YSc₄N₅ (No. 12) was studied in GGA-PBE, where its cell volume V equals 243.9 Å³, its number of formula units Z equals 2 and its volume per atom equals 12.19 Å³.
LaScCu₂O₄ (No. 164) was studied in SCAN, where its conventional cell volume equals 123.6 Å³ and its number of atoms in the cell equals 8.
Within r2SCAN+rVV10, Sc5GeNb18S36 (P312) is found to have a volume of the conventional unit cell of 1130 Å³, a number of atoms in the cell of 60 and a volume per atom of 18.84 Å³.
Within r²SCAN, Ca₂CuFeO₃S (No. 129) is found to have a cell volume V (16 atoms) of 216.0 Å³.
Within r²SCAN, ScRhCu₂ (No. 123) is found to have a cell volume (4 atoms) of 55.76 Å³.
Within r2SCAN+rVV10, rubidium hexabromostannate (Rb₂SnBr₆) (No. 87) is found to have a unit cell volume of 593.8 Å³, a number of formula units Z of 2 and a volume per atom of 32.99 Å³.
Within r²SCAN, BaBeSiO₄ (No. 8) is found to have a unit cell volume of 191.4 Å³ and a number of atoms in the cell of 14.
Within r²SCAN, Na3AgI3Br (Pm-3m) is found to have a cell volume (Z = 1) of 244.3 Å³ and a volume per atom of 30.54 Å³.
K₃LaPu₂S₆ (No. 12) was studied in r2SCAN+rVV10, where its unit cell volume (24 atoms) equals 658.3 Å³ and its volume per atom equals 27.43 Å³.
Within r2SCAN+rVV10, C6H5AsN2S2 (P-1) is found to have a unit cell volume of 399.0 Å³ and a number of atoms in the cell of 32.
Within SevenNet-l3i5 (machine-learned potential), IrNi3Si4 (Pm) is found to have a unit cell volume (Z = 1) of 103.0 Å³.
Within r²SCAN, YCuOSe (No. 129) is found to have a unit cell volume (Z = 2) of 131.0 Å³ and a volume per atom of 16.37 Å³.
Within HSE, BaNbO2N (Pmma) is found to have a cell volume V of 137.5 Å³, a number of atoms in the cell of 10 and a volume per atom of 13.75 Å³.
Ti3Rh6SnGe2 (Immm) was studied in r²SCAN, where its unit cell volume (Z = 2) equals 349.4 Å³.
LiTeI (No. 76) was studied in r2SCAN+rVV10, where its cell volume equals 405.8 Å³, its number of atoms in the cell equals 12 and its volume per atom equals 33.82 Å³.
GdPt2Si2 (I4/mmm) was studied in GGA-PBEsol, where its unit cell volume (10 atoms) equals 169.2 Å³.
tungsten (W) (No. 229) was studied in EAM (force field), where its unit cell volume (2 atoms) equals 31.70 Å³ and its volume per atom equals 15.85 Å³.
Within r2SCAN+D3(BJ), HfSn₂S₄Se₂ (No. 164) is found to have a volume of the conventional unit cell (Z = 1) of 215.0 Å³.
Within HSE, Ti₄Si₃C (No. 221) is found to have a cell volume (Z = 1) of 117.3 Å³.
CsLaTe₂ (No. 166) was studied in PET-OMat-S+D3(BJ) (machine-learned potential), where its unit cell volume (hexagonal axes) equals 506.0 Å³, its number of formula units Z equals 3 and its volume per atom equals 42.17 Å³.
chromium diarsenide (CrAs₂) (No. 187) was studied in GGA-PBEsol, where its volume of the conventional unit cell equals 49.97 Å³ and its number of formula units Z equals 1.
Within vdW-DF3-opt2, beta-manganese sulfide is found to have a conventional cell volume (8 atoms) of 158.8 Å³.
Within MACE-MPA-0 (machine-learned potential), Pt7Co (I4/mmm) (remark: not the ground state) is found to have a unit cell volume of 243.9 Å³ and a number of atoms in the cell of 16.
Within GGA-PBEsol, VWPd4 (P4/mmm) is found to have a cell volume (Z = 1) of 86.06 Å³.